Simulation summary

Be₃HgZn₃Te₇ (No. 160) | TASK | calculated bandgap: 1.74 eV
LiYGe (No. 62) | DFT-r2SCAN | calculated bandgap: 0.00 eV
MgBeTe₂ (No. 122) | DFT-HSE06 | calculated bandgap: 2.86 eV
Ti₃C₂N (No. 71), at p = 9 GPa | vdW-DF3-opt2 | calculated bandgap: 0.00 eV